Calculated properties

Within LAK, cubic O$_3$SrZr in #221 is found to have a cell volume (5 atoms) of 72.85 Å³.
Within r²SCAN, Na2AgAuSe2 in P-6m2 is found to have a cell volume of 136.2 Å³ and a number of atoms in the cell of 6.
Within r2SCAN-L, Cs5AgCl4 in I4/mmm is found to have a cell volume (20 atoms) of 878.9 Å³.
Se$_4$Sn$_3$Sr in #65 was studied in GGA-PBEsol, where its cell volume (Z = 2) equals 439.0 Å³.